DFT results

At the r²SCAN level, Ge$_{2}$Ir$_{2}$Tb (space group P4/nmm) shows a shear modulus of 53.1 GPa, a Young's modulus of 145 GPa, a Poisson ratio of 0.36, a density of 12.9 g/cm³, a hydrostatic bulk modulus of 177 GPa and a universal anisotropy index of 0.02.
At the r²SCAN level, La$_{2}$Rh$_{2}$Si (space group C2/c) shows an elastic constant (C11) of 117 GPa, an elastic constant (C12) of 74.0 GPa, an elastic constant (C13) of 70.4 GPa, an elastic constant (C22) of 109 GPa, an elastic constant (C23) of 84.3 GPa and an elastic constant (C33) of 134 GPa.
At the r²SCAN level, Mn$_{4}$N$_{12}$OP$_{6}$ (space group I-43m) (for T = 300 K) shows a frequency below which heat is carried (50%) of 66 cm-1 and a frequency below which heat is carried (90%) of 132 cm-1.
According to r²SCAN, GaGeSc (space group Cmcm) has a quadrupole coupling size (Ga) of 5.44 MHz, a highest NQR line (Ga) of 2.83 MHz, a field gradient Vzz (Ge) of 12.6 ×10²¹ V/m², a field gradient's asymmetry (Ge) of 0.86, a quadrupole coupling size (Ge) of 59.9 MHz and a highest NQR line (Ge) of 9.36 MHz.
At the r²SCAN level, Cu8Ga2Si (space group C2/m) (remark: metallic, and in good metals electrons carry most of the heat) shows a bulk over shear modulus of 3.02, a longitudinal sound speed of 5.06 km/s, a transverse sound speed of 2.43 km/s, a mean sound speed of 2.73 km/s, a Debye temperature of 354 K and a minimum lattice thermal conductivity of 1.0 W/(m K).
At the r2SCAN+rVV10 level, defect chalcopyrite CdIn2Se4 (space group I-4) shows a lattice thermal conductivity along a at 300 K by the Boltzmann equation in r2SCAN of 3.32 W/(m K), a lattice thermal conductivity along b at 300 K by the Boltzmann equation in r2SCAN of 3.32 W/(m K), a lattice thermal conductivity along c at 300 K by the Boltzmann equation in r2SCAN of 4.27 W/(m K), a free path beyond which half of the heat is carried at 300 K by the Boltzmann equation in r2SCAN of 58.4 nm, a mean lattice thermal conductivity with one isotope of each element at 300 K by the Boltzmann equation in r2SCAN of 3.69 W/(m K) and a share of the heat-carrying phonons' scattering that is by four-phonon collisions at 300 K by the Boltzmann equation in r2SCAN of 13.9 %.
At the r²SCAN level, PtSbS (space group Pca21) shows a formation energy of -0.45 eV/atom.
According to r²SCAN, Ba$_{2}$IrO$_{4}$ (space group I4$_{1}$/acd) has a net spin moment (with spin-orbit coupling) of 0.63 μB per formula unit.
According to MACE-MPA-0 (machine-learned potential), Ge$_{7}$S$_{5}$SeTe (space group R3m) (remark: without LO-TO splitting) has a highest zone-center phonon frequency of 262 cm-1.
At the r²SCAN level, 15R-zinc(II) sulfide (space group R3m) shows a vibrational free energy (50 K) of 39 meV/atom, a vibrational free energy (100 K) of 36 meV/atom, a vibrational free energy (200 K) of 21 meV/atom, a vibrational free energy (298 K) of -5 meV/atom, a vibrational free energy (600 K) of -125 meV/atom and a vibrational free energy (1000 K) of -342 meV/atom.
At the r2SCAN shifted to the HSE06 gap level, Li$_{6}$STe$_{2}$ (space group I4/mmm) shows an onset of direct absorption at 1 per μm of 3.77 eV, a theoretical onset above band gap of 0.53 eV, an onset of direct absorption at 10 per μm of 4.85 eV, a direct absorption at 589 nm of 0.00 per μm and an efficiency of an ideal solar cell 0.5 μm thick by direct absorption of 0.5 %.
According to r²SCAN, AlRu$_{2}$Y$_{2}$ (space group C2/c) has a shear modulus of 36.6 GPa, a Young's modulus of 98.7 GPa, a Poisson ratio of 0.35, a density of 6.67 g/cm³, a hydrostatic bulk modulus of 108 GPa and a universal anisotropy index of 0.51.